Computed values

Task: estimate the r²SCAN+rVV10 result for Na2CeTbSe4 (space group P2/m).
Answer: valence-band separation Ev1 − Ev2 within the VBM spin channel 1.52 eV and absolute energy difference between the majority- and minority-spin VBMs 1.54 eV